Calculated properties

We ran DFT (r2SCAN) on monoclinic Ca5Pd4 (space group C2/m, #12) and found that its cell volume V (18 atoms) is 443.0 Å³ and its volume per atom is 24.61 Å³.

When rhombohedral LiMn2AsO6 (space group R3, #146) is calculated with r²SCAN+U, the unit cell volume (hexagonal axes, Z = 3) is 297.9 Å³ and the volume per atom is 9.930 Å³.

We ran MS1 on tetragonal Ga2Se2Te (space group I41md, #109) and found that its unit-cell volume (Z = 4) is 594.9 Å³.

We ran r²SCAN+U on Mn5O8 (space group R-3m) and found that its unit-cell volume (hexagonal axes) is 463.7 Å³ and its number of formula units Z is 3.

We ran hybrid DFT (HSE06) on triclinic Ga2SeS3 (space group P1, #1) and found that its unit-cell volume is 143.5 Å³ and its number of formula units Z is 1.

When trigonal Cu2MnN2 (space group P-3m1, #164) is calculated with SevenNet-l3i5 (machine-learned potential) (remark: doubtful: it relaxed to a cell whose proportions differ from the given one's by over 8%), the cell volume V (Z = 1) is 49.36 Å³.

We ran DFT (r2SCAN) on La2PdAl2 (space group C2/m) and found that its unit cell volume (Z = 4) is 484.0 Å³ and its volume per atom is 24.20 Å³.

When SnBiInTe4 (space group R3m) is calculated with rev-vdW-DF2, the unit cell volume (hexagonal axes) is 685.6 Å³ and the number of atoms in the cell is 21.